Ba₃HfO₉V₂ (C2)
functional: r²SCAN+U
mean Bader basin volume (Ba): 20.7 Å³
mean Bader basin volume (Hf): 9.8 Å³
mean Bader basin volume (V): 7.1 Å³
mean Bader basin volume (O): 12.4 Å³